Simulation summary

1. TaMo3S5Te3 in P3m1: r2SCAN+D3(BJ) cell volume V (12 atoms) 250.0 Å³